Simulation summary

When ScVSi [Pmmn] is calculated with r²SCAN+rVV10, the volume of the conventional unit cell is 98.58 Å³ and the number of atoms in the cell is 6. We ran GGA-PBEsol on TaNbN [P3m1] and found that its cell volume V (3 atoms) is 39.95 Å³. When ScIr2Ga4 [R-3m] is calculated with r²SCAN+rVV10, the cell volume (hexagonal axes, Z = 3) is 333.3 Å³. When Mg3Sn3Zn2O8 [P4mm] is calculated with MACE-MPA-0 (machine-learned potential), the volume of the unit cell (Z = 1) is 217.1 Å³. When Zr6In4C3H2 [P-3m1] is calculated with r²SCAN, the unit cell volume is 255.3 Å³ and the number of formula units Z is 1. When RbSeO2F [Pc] is calculated with r²SCAN, the volume of the conventional unit cell is 184.1 Å³, the number of atoms in the cell is 10 and the volume per atom is 18.41 Å³. When Ga2PSb [R3m] is calculated with GGA-PBE, the unit cell volume (hexagonal axes) is 304.2 Å³ and the number of formula units Z is 3. We ran PET-OMAD-S (machine-learned potential) on GeSi2 [P-3m1] and found that its unit cell volume (6 atoms) is 124.8 Å³.